Computed values

Calculations on ScVWO7 (space group P21/c) with r2SCAN+rVV10 yield a volume of the conventional unit cell (Z = 8) of 994.4 Å³.

With HISS, we obtain for tetragonal Si$_5$C$_3$Ge$_2$ (space group I$\bar{4}$m2, no. 119) a volume of the conventional unit cell (Z = 2) of 274.9 Å³ and a volume per atom of 13.74 Å³.

With LDA, we obtain for cubic CaPb$_3$ (space group Pm$\bar{3}$m, no. 221) a volume of the conventional unit cell (Z = 1) of 110.1 Å³.

Calculations on C11b NbSi2 (space group I4/mmm) with LDA yield a volume of the conventional unit cell of 85.51 Å³ and a number of formula units Z of 2.

With r²SCAN, we obtain for orthorhombic Pt$_2$GeSi (space group Pmc2$_1$, no. 26) a volume of the conventional unit cell of 126.4 Å³ and a number of atoms in the cell of 8.

With r²SCAN, we obtain for orthorhombic CsSmGeSe$_4$ (space group P2$_1$2$_1$2$_1$, no. 19) a volume of the conventional unit cell of 900.5 Å³ and a number of formula units Z of 4.

With GFN1-xTB (tight binding), we obtain for Al5P4Sb (space group I-4) a volume of the conventional unit cell of 437.2 Å³ and a number of formula units Z of 2.

With PET-OMat-S (machine-learned potential), we obtain for In2Mn2N3Cl3 (space group P-6m2) a volume of the conventional unit cell (Z = 1) of 168.4 Å³ and a volume per atom of 16.84 Å³.

Calculations on cubic CeRh$_3$B (space group Pm$\bar{3}$m, no. 221) with CHGNet 0.3.0 (machine-learned potential) yield a volume of the conventional unit cell (Z = 1) of 76.39 Å³.

Calculations on monoclinic distrontium silicate (space group P2$_1$/m, no. 11) with revPBE0 yield a volume of the conventional unit cell of 214.2 Å³ and a number of formula units Z of 2.

Calculations on monoclinic Na$_2$TiCrS$_4$ (space group P2/m, no. 10) with mBEEF (remark: doubtful: the cell isn't fully relaxed) yield a volume of the conventional unit cell of 146.0 Å³ and a number of formula units Z of 1.

Calculations on orthorhombic Fe$_2$Co$_3$Si$_3$ (space group Amm2, no. 38) with PET-OMat-S (machine-learned potential) yield a volume of the conventional unit cell (Z = 2) of 171.9 Å³ and a volume per atom of 10.74 Å³.

With PBEsol, we obtain for hexagonal GeSiO$_4$ (space group P$\bar{6}$m2, no. 187) a volume of the conventional unit cell of 227.0 Å³, a number of atoms in the cell of 12 and a volume per atom of 18.92 Å³.

With r2SCAN+rVV10, we obtain for trigonal Re$_3$Se$_7$Br$_7$ (space group P31c, no. 159) a volume of the conventional unit cell (68 atoms) of 1846 Å³ and a volume per atom of 27.14 Å³.

Calculations on rhombohedral Na$_3$Sn$_2$ClF$_6$ (space group R$\bar{3}$c, no. 167) with r²SCAN yield a volume of the conventional unit cell (hexagonal axes, 72 atoms) of 1212 Å³.

Calculations on Ag2ThF6 (space group Immm) with r²SCAN yield a volume of the conventional unit cell of 282.8 Å³, a number of atoms in the cell of 18 and a volume per atom of 15.71 Å³.

With PBE, we obtain for BaCa2PbO (space group P4/mmm) a volume of the conventional unit cell (Z = 1) of 136.7 Å³ and a volume per atom of 27.35 Å³.

With r2SCAN+D4, we obtain for NO3I (space group P21) a volume of the conventional unit cell of 181.2 Å³, a number of formula units Z of 2 and a volume per atom of 18.12 Å³.

Calculations on monoclinic SrCa$_5$S$_6$ (space group C2/m, no. 12) with PET-OMat-S (machine-learned potential) yield a volume of the conventional unit cell of 579.0 Å³, a number of formula units Z of 2 and a volume per atom of 24.13 Å³.

With r2SCAN+D3(BJ)+SOC, we obtain for BaRh2Sn (space group P63/mmc) a volume of the conventional unit cell (Z = 2) of 198.5 Å³.

With r2SCANh, we obtain for orthorhombic ZnSi$_2$N$_2$ (space group Pbca, no. 61) a volume of the conventional unit cell (Z = 4) of 310.2 Å³.

Calculations on LaAu (space group Pm-3m) with r²SCAN yield a volume of the conventional unit cell (Z = 1) of 53.70 Å³.

Calculations on monoclinic AgAu$_3$S$_2$ (space group C2/m, no. 12) with PBE yield a volume of the conventional unit cell of 557.2 Å³ and a number of formula units Z of 4.

With r2SCAN+rVV10, we obtain for PbSiH3 (space group P-3m1) a volume of the conventional unit cell (Z = 2) of 198.9 Å³.

Calculations on Hf3TiPb2 (space group Fmm2) with HSE06 yield a volume of the conventional unit cell of 536.3 Å³, a number of atoms in the cell of 24 and a volume per atom of 22.35 Å³.

With r²SCAN, we obtain for La2Ni4BiAs3 (space group P-4m2) a volume of the conventional unit cell of 182.6 Å³ and a number of formula units Z of 1.

With PBEsol, we obtain for brannerite-type CdV2O6 (space group C2/m) a volume of the conventional unit cell of 212.0 Å³, a number of atoms in the cell of 18 and a volume per atom of 11.78 Å³.

With r²SCAN, we obtain for tetragonal SnGeS$_2$ (space group P4/mmm, no. 123) a volume of the conventional unit cell (4 atoms) of 88.67 Å³.

With r2SCAN+rVV10, we obtain for cubic IrSbTe (space group P2$_1$3, no. 198) a volume of the conventional unit cell of 265.1 Å³ and a number of atoms in the cell of 12.

Calculations on trigonal Mg$_2$CdO$_3$ (space group P$\bar{3}$m1, no. 164) with AM05 yield a volume of the conventional unit cell (Z = 1) of 64.51 Å³.

Calculations on CrCo6Sn (space group P4/mmm) with MS1 (remark: doubtful) yield a volume of the conventional unit cell (8 atoms) of 101.5 Å³.

Calculations on orthorhombic sodium tetrathiophosphate (space group Pmn2$_1$, no. 31) with PBEsol yield a volume of the conventional unit cell of 410.6 Å³ and a number of formula units Z of 2.